LiCo4PBi2 in P4/mmm, no. 123 by WC (remark: doubtful) -> unit cell volume 152.6 Å³, number of formula units Z 1, volume per atom 19.08 Å³
RhAlGaFeO6 in Cm, no. 8 by r2SCAN+U -> unit cell volume (Z = 2) 214.2 Å³
SnTiO3 in P21/m by DFT-r2SCAN -> unit cell volume 145.0 Å³, number of formula units Z 2
Zr3P in Pnma, no. 62 by DFT-r2SCAN -> unit cell volume (16 atoms) 318.9 Å³
GaAl2Zr6C3 in C2/m, no. 12 by DFT-PBEsol -> unit cell volume (Z = 2) 402.5 Å³
RbBaCO3F in P-6m2, no. 187 by DFT-r2SCAN -> unit cell volume 133.6 Å³, number of atoms in the cell 7
Y2Mg in R32, no. 155 by DFT-PBEsol -> unit cell volume (hexagonal axes) 507.8 Å³, number of atoms in the cell 18, volume per atom 28.21 Å³
Cu9CoPt2 in P4/mmm, no. 123 by EAM (force field) -> unit cell volume 140.4 Å³, number of formula units Z 1